Computed values

| compound | space group | theory | result |
|---|---|---|---|
| Zr2NiAs | Amm2 | DFT-r2SCAN | plasma frequency 3.20 eV; √⟨v_F²⟩ 3.09 ×10⁵ m/s; bulk resistivity × electron mean free path 15.2 ×10⁻¹⁶ Ω m²; ωp,min 2.55 eV; largest principal value of ωp 3.90 eV; product of resistivity and electron mean free path along the most favourable axis 9.98 ×10⁻¹⁶ Ω m² |
| Zr₂Ni₃As₃ | Pnma, no. 62 | DFT-r2SCAN | plasma frequency 2.25 eV; √⟨v_F²⟩ 2.43 ×10⁵ m/s; bulk resistivity × electron mean free path 25.5 ×10⁻¹⁶ Ω m²; ωp,min 2.10 eV; largest principal value of ωp 2.49 eV; product of resistivity and electron mean free path along the most favourable axis 21.1 ×10⁻¹⁶ Ω m² |
| W₆Mo₅Fe | P1̄, no. 2 | DFT-r2SCAN | plasma frequency 4.29 eV; √⟨v_F²⟩ 5.20 ×10⁵ m/s; bulk resistivity × electron mean free path 15.0 ×10⁻¹⁶ Ω m²; ωp,min 3.57 eV; largest principal value of ωp 4.82 eV; product of resistivity and electron mean free path along the most favourable axis 11.8 ×10⁻¹⁶ Ω m² |
| La5SnGe2 | I4/mcm | DFT-r2SCAN | plasma frequency 1.44 eV; √⟨v_F²⟩ 1.77 ×10⁵ m/s; bulk resistivity × electron mean free path 45.9 ×10⁻¹⁶ Ω m²; ωp,min 1.26 eV; largest principal value of ωp 1.53 eV; product of resistivity and electron mean free path along the most favourable axis 42.5 ×10⁻¹⁶ Ω m² |
| Ni₁₃Ga₂ | P1̄, no. 2 | DFT-r2SCAN | plasma frequency 4.76 eV; √⟨v_F²⟩ 3.08 ×10⁵ m/s; bulk resistivity × electron mean free path 9.87 ×10⁻¹⁶ Ω m²; ωp,min 4.52 eV; largest principal value of ωp 4.95 eV; product of resistivity and electron mean free path along the most favourable axis 8.63 ×10⁻¹⁶ Ω m² |
| CaSc2Mg3 | P4/mmm | DFT-r2SCAN | plasma frequency 3.31 eV; √⟨v_F²⟩ 3.92 ×10⁵ m/s; bulk resistivity × electron mean free path 18.6 ×10⁻¹⁶ Ω m²; ωp,min 3.12 eV; largest principal value of ωp 3.39 eV; product of resistivity and electron mean free path along the most favourable axis 17.6 ×10⁻¹⁶ Ω m² |
| Sr₂AgSn₃ | Cm, no. 8 | DFT-r2SCAN | plasma frequency 3.04 eV; √⟨v_F²⟩ 4.64 ×10⁵ m/s; bulk resistivity × electron mean free path 26.6 ×10⁻¹⁶ Ω m²; ωp,min 1.98 eV; largest principal value of ωp 3.69 eV; product of resistivity and electron mean free path along the most favourable axis 19.7 ×10⁻¹⁶ Ω m² |
| tetragonal Mn3Ge | I4/mmm | DFT-r2SCAN | plasma frequency 3.78 eV; √⟨v_F²⟩ 3.84 ×10⁵ m/s; bulk resistivity × electron mean free path 13.9 ×10⁻¹⁶ Ω m²; ωp,min 3.66 eV; largest principal value of ωp 3.84 eV; product of resistivity and electron mean free path along the most favourable axis 13.5 ×10⁻¹⁶ Ω m² |
| CrCo₅ | Cm, no. 8 | DFT-r2SCAN | plasma frequency 4.61 eV; √⟨v_F²⟩ 3.19 ×10⁵ m/s; bulk resistivity × electron mean free path 8.02 ×10⁻¹⁶ Ω m²; ωp,min 3.80 eV; largest principal value of ωp 5.07 eV; product of resistivity and electron mean free path along the most favourable axis 6.34 ×10⁻¹⁶ Ω m² |
| BaRuSi | P4/nmm | DFT-r2SCAN | plasma frequency 1.74 eV; √⟨v_F²⟩ 2.66 ×10⁵ m/s; bulk resistivity × electron mean free path 45.7 ×10⁻¹⁶ Ω m²; ωp,min 1.34 eV; largest principal value of ωp 1.92 eV; product of resistivity and electron mean free path along the most favourable axis 39.3 ×10⁻¹⁶ Ω m² |
| Y₄CuS₂ | Cmcm, no. 63 | DFT-r2SCAN | plasma frequency 2.10 eV; √⟨v_F²⟩ 2.94 ×10⁵ m/s; bulk resistivity × electron mean free path 35.6 ×10⁻¹⁶ Ω m²; ωp,min 1.60 eV; largest principal value of ωp 2.82 eV; product of resistivity and electron mean free path along the most favourable axis 22.0 ×10⁻¹⁶ Ω m² |
| La₂Pt₃ZnSi₄ | P4̄m2, no. 115 | DFT-r2SCAN | plasma frequency 4.65 eV; √⟨v_F²⟩ 6.71 ×10⁵ m/s; bulk resistivity × electron mean free path 16.0 ×10⁻¹⁶ Ω m²; ωp,min 2.53 eV; largest principal value of ωp 5.40 eV; product of resistivity and electron mean free path along the most favourable axis 12.1 ×10⁻¹⁶ Ω m² |
| Hf₆ZnIn₅ | Cmmm, no. 65 | DFT-r2SCAN | plasma frequency 4.75 eV; √⟨v_F²⟩ 5.47 ×10⁵ m/s; bulk resistivity × electron mean free path 12.6 ×10⁻¹⁶ Ω m²; ωp,min 3.68 eV; largest principal value of ωp 5.23 eV; product of resistivity and electron mean free path along the most favourable axis 10.7 ×10⁻¹⁶ Ω m² |
| ZrCd₃ | Pm3̄m, no. 221 | DFT-r2SCAN | plasma frequency 3.52 eV; √⟨v_F²⟩ 3.54 ×10⁵ m/s; bulk resistivity × electron mean free path 16.2 ×10⁻¹⁶ Ω m² |
| Ni₁₅PtAl₄ | P4/mmm, no. 123 | DFT-r2SCAN | plasma frequency 3.28 eV; √⟨v_F²⟩ 2.42 ×10⁵ m/s; bulk resistivity × electron mean free path 14.3 ×10⁻¹⁶ Ω m²; ωp,min 2.56 eV; largest principal value of ωp 3.59 eV; product of resistivity and electron mean free path along the most favourable axis 12.1 ×10⁻¹⁶ Ω m² |
| Sb₃O₂S₂ | C2/m, no. 12 | r2SCAN+rVV10 | plasma frequency 2.84 eV; √⟨v_F²⟩ 4.93 ×10⁵ m/s; bulk resistivity × electron mean free path 32.7 ×10⁻¹⁶ Ω m²; ωp,min 1.76 eV; largest principal value of ωp 4.08 eV; product of resistivity and electron mean free path along the most favourable axis 18.4 ×10⁻¹⁶ Ω m² |